[OFR2] Ge₄Si₃C in P3m1, trigonal: cell volume V (Z = 1) = 150.9 Å³
[LDA] Al₃Se₂S in P3m1, trigonal: cell volume V = 274.2 Å³, number of formula units Z = 2, volume per atom = 22.85 Å³
[vdW-DF3-opt1] BaC₂ (barium dicarbide) in C2/m, monoclinic: cell volume V (Z = 4) = 271.5 Å³
[r²SCAN] LiTl₃Mo₂O₈ in P6₃mc, hexagonal: cell volume V = 493.1 Å³, number of formula units Z = 2
[GGA-PBE] PdCoB2 in P21/m: cell volume V = 74.10 Å³, number of formula units Z = 2
[r2SCAN+rVV10] C₄H₁₂N₂O₁₀Se₂V₂ in P2₁/c, monoclinic: cell volume V = 586.2 Å³, number of atoms in the cell = 64, volume per atom = 9.160 Å³
[PET-MAD-S 1.6 (machine-learned potential)] TaMo₆ in Fmmm, orthorhombic: cell volume V = 449.9 Å³, number of atoms in the cell = 28
[GGA-PBEsol] Pb₄O₂F₂IBr in Cmm2, orthorhombic: cell volume V (Z = 2) = 447.3 Å³
[GGA-PBE] face-centered cubic elemental lead: cell volume V = 127.1 Å³, number of atoms in the cell = 4, volume per atom = 31.78 Å³
[MACE-MPA-0 (machine-learned potential)] Al₂O₃ (aluminium oxide) in Pbcn, orthorhombic: cell volume V (Z = 4) = 170.7 Å³
[GGA-PBEsol] Zn₃S₂Se in R3m, rhombohedral: cell volume V (hexagonal axes, 36 atoms) = 728.3 Å³
[r2SCAN+rVV10] MgNi₂Bi₄ in Cmcm, orthorhombic: cell volume V (Z = 4) = 670.3 Å³